Simulation summary

Formula; Space group; Method; k_film(193 nm); Film refractive index at 193 nm
rhombohedral InAs2Te4; No. 166; r2SCAN+rVV10, with independent particles; 1.46; 1.20
HfMn3Pd12; P4/mmm; r2SCAN, with independent particles; 1.79; 1.06